First-principles data

When LaPdF6 [P-1] is calculated with DFT-r2SCAN, the valence-band separation Ev1 − Ev2 within the VBM spin channel is 0.51 eV.
We ran r2SCAN+U on tetragonal Ni4GeVO8 [I-4m2] and found that its hull distance is 8 meV/atom and its calculated density is 5.73 g/cc.
We ran r2SCAN+rVV10 on monoclinic NaBiO3 [C2/m] (non-spin-polarized) and found that its calculated minimum direct band gap is 1.69 eV.
We ran OFR2 on orthorhombic Mo4Pt3Cu [Cmm2] (constrained to the Mo4Pt3Ag lattice) and found that its calculated bandgap energy is 0.0 eV.
When rhombohedral Pm6IrO12 [R-3] is calculated with DFT-HSE06 (remark: 4f levels left out), the calculated bandgap energy is 2.1 eV.
We ran DFT-HSE06 on cubic Ca6ThTe8 [Fm-3m] and found that its calculated minimum direct band gap is 2.12 eV, its calculated band gap in the presence of spin-orbit coupling is 1.80 eV and its calculated minimum direct band gap with spin-orbit coupling is 1.80 eV.
When NbO-type WN is calculated with DFT-HSE06, the near-Fermi-level density of states (DOS, window half-width ≈ 0.4 eV) is 0.215 states/eV per atom.
When tetragonal Mn2IrGa [P4/mmm] is calculated with DFT-r2SCAN, the avg. Bader charge (Mn) is 0.61 e, the avg. Bader charge (Ir) is -1.41 e and the avg. Bader charge (Ga) is 0.20 e.
We ran r2SCAN+rVV10 on the (001) monoclinic C14H16Ag2F6N6O8S2 surface [C2/m] (terminated by O over 2 H, from the bulk band edges) and found that its surface EA is 4.1 eV.
We ran vdW-DF-C09 on trigonal W2Ir3Ru3 [P-3m1] (remark: doubtful: it includes the strain energy of another functional's geometry) and found that its enthalpy of formation is -0.3 eV atom⁻¹.
We ran DFT-r2SCAN on Sr2GaSn3 [Pmm2] and found that its bare Drude plasma energy is 4.57 eV, its minimum unscreened plasma energy over polarizations is 3.39 eV, its lowest plasmon energy is 11.35 eV, its fraction of incident sunlight absorbed by an opaque specimen is 47 %, its luminous transmittance T_lum for a 10 nm thin film is 30 % and its width of the hyperbolic region is 0.00 eV.
When CaZrCu4Al2 [P-6m2] is calculated with DFT-r2SCAN, the intensity reflection coefficient at 450 nm is 49 %, the intensity reflection coefficient at 550 nm is 49 %, the intensity reflection coefficient at 633 nm is 48 % and the intensity reflection coefficient at 650 nm is 48 %.